Calculated properties

We ran PBEsol+DMFT on ThCr2Si2-type NdCo2P2(101) surface (7.1 Å thick) and found that its electronic heat capacity coefficient γ is 8.495 mJ/(mol K²).